Formula  Space group  System  Theory  Result
orthorhombic ordered Co2Ga0.5Al0.5Sn  Pmmm  -  DFT-PBEsol  lowest Γ-point phonon frequency excluding acoustic modes (imaginary reported as negative) 79.48 cm^-1
antiperovskite Ti3InN  -  -  DFT-PBEsol  lowest Γ-point phonon frequency excluding acoustic modes (imaginary reported as negative) 171.1 cm^-1
orthorhombic PbCd2S3  Imm2  [001] axis strained uniaxially by +4.5%  DFT-r2SCAN  lowest Γ-point phonon frequency excluding acoustic modes (imaginary reported as negative) 23.76 cm^-1; mean electronic dielectric constant ε∞ 5.838; mean long-wavelength refractive index 2.416
SnGeSi6  Pm  +1.5% shear strain between [100] and [001]  GFN1-xTB (tight binding)  lowest Γ-point phonon frequency excluding acoustic modes (imaginary reported as negative) 39.80 cm^-1
zinc-blende InP  F-43m  +1.8% shear strain between [001] and [110]  MACE-MPA-0 (machine-learned potential)  lowest Γ-point phonon frequency excluding acoustic modes (imaginary reported as negative) 279.9 cm^-1
hcp Fe  P63/mmc  +1.5% shear strain between [0001] and [1-100]  DFT-r2SCAN  lowest Γ-point phonon frequency excluding acoustic modes (imaginary reported as negative) 243.8 cm^-1
tetragonal Y3Ru2Ni  P4/mmm  -  DFT-PBEsol  lowest Γ-point phonon frequency excluding acoustic modes (imaginary reported as negative) 67.56 cm^-1
monoclinic SbBiTeSe2  Cm  -  rVV10  lowest Γ-point phonon frequency excluding acoustic modes (imaginary reported as negative) 34.62 cm^-1
chalcopyrite CuBSe2  -  +1.5% biaxial (001) strain at constant perpendicular cell length  r2SCAN+D3(BJ)  lowest Γ-point phonon frequency excluding acoustic modes (imaginary reported as negative) 76.46 cm^-1; mean electronic dielectric constant ε∞ 8.820; mean long-wavelength refractive index 2.970
orthorhombic TaWMo4CoIr  Pmm2  -  MACE-MPA-0 (machine-learned potential)  lowest Γ-point phonon frequency excluding acoustic modes (imaginary reported as negative) 62.25 cm^-1
rhombohedral GeBi2S4  R-3m  -  DFT (LDA)  lowest Γ-point phonon frequency excluding acoustic modes (imaginary reported as negative) 38.28 cm^-1
monoclinic ScMo5  C2/m  +1.5% biaxial (001) strain at constant perpendicular cell length  DFT-r2SCAN  lowest Γ-point phonon frequency excluding acoustic modes (imaginary reported as negative) 133.4 cm^-1
orthorhombic CuMo5  Cmmm  lattice parameters set to TiMo5 values  PET-OMat-S (machine-learned potential)  lowest Γ-point phonon frequency excluding acoustic modes (imaginary reported as negative) 96.96 cm^-1
PMCA CZTS  -  -3.6% biaxial strain parallel to (001)  DFT (LDA)  lowest Γ-point phonon frequency excluding acoustic modes (imaginary reported as negative) 61.71 cm^-1
orthorhombic PbSi3CGe3  Pmm2  -  DFT-PBEsol  lowest Γ-point phonon frequency excluding acoustic modes (imaginary reported as negative) 77.33 cm^-1
hexagonal NiPd5  P-62m  -  SevenNet-l3i5 (machine-learned potential)  lowest Γ-point phonon frequency excluding acoustic modes (imaginary reported as negative) 87.59 cm^-1